Simulation summary

bilayer HgBi2S4
functional: r2SCAN+rVV10
remark: this method failed a lab check: normal stiffness
normal stiffness Kn: 107 GPa/nm

AgInTeSe (Cc)
functional: r2SCAN with spin–orbit coupling
remark: The undoped crystal's own electrons and holes change the coefficient by 10 μV/K or more up to 10¹⁸ per cm³ at 600 K and up to 10¹⁹ at 900 K, and the second set's often at heavier doping and lower temperature too. Those values, of which some even have their sign reversed, hang on the gap, and on giving electrons and holes the same relaxation time. r2SCAN usually makes a gap too narrow. HSE06 gives these bands a gap of 0.81 eV
undoped electrical conductivity over relaxation time at room temperature: 0.00053 ×10¹⁸ per Ω m s
undoped electrical conductivity over relaxation time at 600 K: 0.066 ×10¹⁸ per Ω m s
undoped electrical conductivity over relaxation time at 900 K: 0.42 ×10¹⁸ per Ω m s

C7H2ClF3O2 (No. 14)
functional: r2SCAN+rVV10
H–O nearest-neighbor distance: 1.01 angstrom
C–H nearest-neighbor distance: 1.08 angstrom
C–O nearest-neighbor distance: 1.23 angstrom
C–F nearest-neighbor distance: 1.32 angstrom
C–C nearest-neighbor distance: 1.37 angstrom
C–Cl nearest-neighbor distance: 1.71 angstrom

Nb3Fe2Pd (No. 227), double counting: fixed, bands: r2scan, kelvin: 600
functional: r2SCAN+DMFT at 600 K with a fixed double counting
minimum of the magnetic-ion character at the VBM and at the CBM (DMFT, 0 if gapless or if the gap is set by a wide band): 0.00 %